According to r2SCAN+rVV10, a substitutional arsenic impurity at the sulfur site in Sc$_{2}$GeS (R-3m, no. 166) (1/7 substitution) has a density of states within about 0.4 eV of the Fermi level of 0.300 states/eV per atom.
According to DFT-HSE06, intermetallic Co$_{2}$PdAl$_{3}$ (P4/mmm, no. 123) has a density of states within about 0.4 eV of the Fermi level of 0.180 states/eV per atom.